{"formula": "ordered Ga1.5Al0.5O3", "sg": "Cm, no. 8", "xc": "PET-OMAD-S+D3(BJ) (machine-learned potential)", "volume of the unit cell (20 atoms) [Å³]": 201.4}
{"formula": "LiSc4O5", "sg": "I4/m, no. 87", "xc": "r2SCAN", "volume of the unit cell [Å³]": 209.8, "number of atoms in the cell": 20}
{"formula": "BiSbSe2Te", "sg": "P2/m", "xc": "PBE+D3(BJ)", "volume of the unit cell [Å³]": 288.7, "number of atoms in the cell": 10, "volume per atom [Å³]": 28.87}
{"formula": "ferric vanadate", "sg": "I4_1md, no. 109", "xc": "r²SCAN+U", "volume of the unit cell (24 atoms) [Å³]": 241.7}
{"formula": "LiCu2P", "sg": "Fm-3m", "xc": "r2SCAN", "volume of the unit cell [Å³]": 186.4, "number of atoms in the cell": 16}
{"formula": "ordered Hf0.5Ti0.5S", "sg": "P-6m2, no. 187", "xc": "r2SCAN", "volume of the unit cell (4 atoms) [Å³]": 64.16}
{"formula": "ordered Hf0.5Ti0.5SiC2", "sg": "P3m1, no. 156", "xc": "r²SCAN+D3(BJ)", "volume of the unit cell (8 atoms) [Å³]": 97.96}
{"formula": "FeB-type hafnium monosilicide", "xc": "MACE-MPA-0 (machine-learned potential)", "volume of the unit cell (Z = 4) [Å³]": 136.2}
{"formula": "α-indium(I) chloride", "sg": "P2_13, no. 198", "xc": "PBE0", "volume of the unit cell [Å³]": 1972, "number of atoms in the cell": 64, "volume per atom [Å³]": 30.82}
{"formula": "WMoCrC3", "sg": "P-6, no. 174", "xc": "r2SCAN", "volume of the unit cell (6 atoms) [Å³]": 58.24, "volume per atom [Å³]": 9.707}
{"formula": "germanium disulfide", "sg": "C2/m, no. 12", "xc": "PBE", "volume of the unit cell [Å³]": 597.1, "number of formula units Z": 8}
{"formula": "Sc11ZrO16", "sg": "I4/mmm, no. 139", "xc": "r2SCAN", "volume of the unit cell (56 atoms) [Å³]": 646.8}
{"formula": "In2Al2PSb3", "sg": "P-4m2", "xc": "PBEsol", "volume of the unit cell [Å³]": 235.4, "number of atoms in the cell": 8, "volume per atom [Å³]": 29.43}
{"formula": "Sr2TiPbO6", "sg": "P4/mmm, no. 123", "xc": "PBE", "volume of the unit cell (Z = 1) [Å³]": 139.5}
{"formula": "Cd5S2SeTe2", "sg": "R3m, no. 160", "xc": "HSE06", "volume of the unit cell (hexagonal axes) [Å³]": 897.7, "number of formula units Z": 3, "volume per atom [Å³]": 29.92}
{"formula": "TaSeF3", "sg": "Cmc21", "xc": "r²SCAN+rVV10", "volume of the unit cell [Å³]": 372.0, "number of formula units Z": 4, "volume per atom [Å³]": 18.60}
{"formula": "Sc6GeTe2", "sg": "Pnma, no. 62", "xc": "r2SCAN", "volume of the unit cell [Å³]": 827.6, "number of atoms in the cell": 36}
{"formula": "Cu4Si", "sg": "Cmmm, no. 65", "xc": "PET-MAD-S 1.6 (machine-learned potential)", "volume of the unit cell [Å³]": 128.2, "number of formula units Z": 2}
{"formula": "BaLiMg2", "sg": "P4/mmm, no. 123", "xc": "r2SCAN", "volume of the unit cell (4 atoms) [Å³]": 132.6}
{"formula": "ilmenite-type LiNbO3", "sg": "R-3", "xc": "SevenNet-l3i5 (machine-learned potential)", "volume of the unit cell (hexagonal axes) [Å³]": 350.5, "number of atoms in the cell": 30, "volume per atom [Å³]": 11.68}
{"formula": "MgZnO2", "sg": "R3m, no. 160", "xc": "rigid-ion Morse (force field)", "volume of the unit cell (hexagonal axes) [Å³]": 285.1, "number of formula units Z": 6}
{"formula": "CdNiSnSe4", "sg": "I-4, no. 82", "xc": "r2SCAN", "remark": "not the ground state", "volume of the unit cell [Å³]": 372.2, "number of formula units Z": 2}
{"formula": "Ba2VInAl2S8", "sg": "P-42m", "xc": "r²SCAN+rVV10", "volume of the unit cell [Å³]": 371.4, "number of atoms in the cell": 14}
{"formula": "Mn8Co", "sg": "I4/mmm", "xc": "r2SCAN", "volume of the unit cell [Å³]": 252.5, "number of formula units Z": 2}
{"formula": "Hf2Sn2Se5S", "sg": "Pmn2_1, no. 31", "xc": "HSE06+D3", "volume of the unit cell [Å³]": 495.6, "number of formula units Z": 2, "volume per atom [Å³]": 24.78}
{"formula": "NaNbSiSb", "sg": "P4/nmm, no. 129", "xc": "r²SCAN+rVV10", "volume of the unit cell [Å³]": 176.8, "number of atoms in the cell": 8}
{"formula": "VTi3Si4", "sg": "Pmmm, no. 47", "xc": "PBEsol", "volume of the unit cell [Å³]": 110.1, "number of formula units Z": 1}
{"formula": "Y4ZrTiZn6", "sg": "C2/m, no. 12", "xc": "PBEsol", "volume of the unit cell [Å³]": 478.9, "number of formula units Z": 2}
{"formula": "MgZnSeTe", "sg": "R3m, no. 160", "xc": "WC", "volume of the unit cell (hexagonal axes) [Å³]": 327.7, "number of formula units Z": 3, "volume per atom [Å³]": 27.31}
{"formula": "Pt5Ag6", "sg": "C2/m, no. 12", "xc": "r2SCAN", "volume of the unit cell (Z = 2) [Å³]": 357.5, "volume per atom [Å³]": 16.25}
{"formula": "MgY2HfO6", "sg": "R-3, no. 148", "xc": "vdW-DF3-opt2", "volume of the unit cell (hexagonal axes) [Å³]": 375.3, "number of formula units Z": 3, "volume per atom [Å³]": 12.51}
{"formula": "Cu4CdZnGe2O8", "sg": "P2/c, no. 13", "xc": "HSEsol", "volume of the unit cell [Å³]": 365.1, "number of formula units Z": 2}